{"formula": "K3U4O12", "sg": "R-3m, No. 166", "xc": "r²SCAN+U", "number of 2p electrons per oxygen atom in filled states": 4.6, "band center ε_2p − E_VBM of occupied O states [eV]": -2.78}
{"formula": "ScTiCo4", "sg": "F-43m, No. 216", "xc": "DFT-r2SCAN", "local magnetic moment on Sc [μB]": -0.36, "local magnetic moment on Ti [μB]": -0.89, "local magnetic moment on Co [μB]": 1.53}
{"formula": "BeCN2", "sg": "I-42d, No. 122", "case": "300 K", "xc": "DFT-r2SCAN", "cubic-to-harmonic force ratio in percent at classical thermal displacements": 14, "4ph percentage of the scattering rate of heat-carrying modes": 9, "coherence contribution to lattice thermal conductivity in percent": 3}
{"formula": "Sc2HfPt3", "sg": "Immm, No. 71", "xc": "DFT-PBEsol", "frequency of the lowest Γ-point optical mode (negative values denote imaginary frequencies) [1/cm]": 67.34}